Calculated properties

Ag2CdZn3Ga2S8(011) [P1], top layer Ag, then S, from the bulk band edges
functional: HSE06 hybrid DFT
surface electron affinity (EA): 3.99 eV

I41md TaP(001) on I41/a HfGeO4(001)
functional: r2SCAN+rVV10
shortest nearest-neighbour distance across the interface: 2.08 Å

CoB [Cmcm]
functional: HSE06 hybrid DFT
remark: doubtful: it includes the strain energy of another functional's geometry
formation energy per atom: -0.09 eV/atom

HoFe3BC [P63/mmc]
functional: DFT (PBEsol)
average DOS within approximately ±0.4 eV of the Fermi level: 1.385 states/eV per atom
DOS spin polarization near EF: -61.65 %
maximum local spin moment: 3.662 Bohr magnetons
energy relative to the composition-weighted average of HoFe3B2 and HoFe3C2 in their P6/mmm forms: 4.902 meV atom⁻¹

AlAm3O6 [Cmc21]
functional: HSE06 hybrid DFT
computed Eg (direct): 2.77 eV

NaYCl2Br2 [R3m]
functional: PET-OMat-S (machine-learned potential)
mean atomic volume: 28.7 Å³ per atom

LaGeBO5 [P31], Ge vacancy, in the growth that favours it most
functional: r2SCAN with HSE06 band edges
formation energy at the VBM for charge state +2: 1.95 eV
formation energy at the VBM for charge state +1: 3.32 eV
formation energy at the VBM for charge state 0: 5.25 eV
formation energy at the VBM for charge state -1: 7.54 eV
formation energy at the VBM for charge state -2: 9.85 eV
formation energy at the VBM for charge state -3: 12.66 eV

CaYAu2 [P4/mmm]
functional: r2SCAN meta-GGA
formation energy per atom: -0.87 eV/atom

Y3MgCu2AgIn2 [Amm2]
functional: r2SCAN meta-GGA
density of electronic states at εF: 0.66 per eV per atom

Mo3WIr2Cu2 [C222]
functional: r2SCAN meta-GGA
mean atomic volume: 14.2 Å³ per atom

Ti13Te24 [P-1]
functional: r2SCAN+rVV10
density of states at the Fermi energy including spin-orbit interaction: 0.53 per eV per atom

YAu6Ga2 [C2/m]
functional: r2SCAN meta-GGA
4d-projected local density of states at the Fermi level per eV per yttrium atom: 0.59
5d-projected local density of states at the Fermi level per eV per gold atom: 0.085
4s-projected local density of states at the Fermi level per eV per gallium atom: 0.095
4p-projected local density of states at the Fermi level per eV per gallium atom: 0.39

Ta3VRu2 [Cmmm]
functional: r2SCAN meta-GGA
incompressibility: 254 GPa

AlGaSb2(001) with an YAs overlayer
functional: r2SCAN meta-GGA
interface energy E_int: 0.58 J/m2

Cu2ZnSiSeS3(010) [Cm], top layer CuS, then ZnSiSeS, from the bulk band edges
functional: r2SCAN meta-GGA
valence band maximum below the vacuum level: 5.55 eV

K4YNp3S8 [R-3m]
functional: r2SCAN+rVV10 shifted to the HSE06 gap
computed energy difference ΔE (absorption onset minus band gap): 0.05 eV
E_onset (direct absorption, α = 10/μm): 1.97 eV
absorption coefficient at 589 nm from direct transitions: 11 per μm
η_max of an ideal 0.5 μm thick solar cell (direct transitions only): 30.4 %

Y3O2(SeO3)2Cl [Pnma]
functional: r2SCAN meta-GGA
average Bader charge of Y: 2.28 e
average Bader charge of Se: 2.08 e
average Bader charge of Cl: -0.79 e
average Bader charge of O: -1.27 e

vanadium disulfide [R-3m], biaxially strained by +1.6% in the (0001) plane, cell otherwise fixed
functional: rVV10
lowest zone-center optical phonon frequency (negative if imaginary): 151.9 1/cm

cubic CdTe(110) covered by orthorhombic BiInO3(100)
functional: r2SCAN+rVV10 with HSE06 band edges
VBM of BiInO3 relative to CdTe: -1.67 eV

PtGeTe [Pmn21]
functional: r2SCAN meta-GGA
unscreened plasma frequency: 2.14 eV
rms Fermi velocity ⟨v_F²⟩^(1/2): 5.80 ×10⁵ m/s
ρ·λ: 65.6 ×10⁻¹⁶ Ω m²
smallest intraband plasma frequency: 1.78 eV
ωp,max: 2.48 eV
electrical resistivity times electron mean free path (ρ·λ) for transport along the best axis: 49.6 ×10⁻¹⁶ Ω m²

Y6Ru5Cu [Cmmm]
functional: r2SCAN meta-GGA
incompressibility: 111 GPa

lanthanum phosphate [I41/a]
functional: r2SCAN meta-GGA
incompressibility: 148 GPa
experiment: LaPO4 (monazite, P21/c): bulk modulus = 99 GPa

Cs2NiBrCl5 [I4mm]
functional: DFT (PBEsol)
remark: doubtful
CBM effective mass: 0.97 mₑ

fcc Cu(100) on a cubic CaO(100) substrate
functional: r2SCAN+rVV10
remark: this method failed a lab check: work of separation
work of interfacial separation: 0.797 J/m2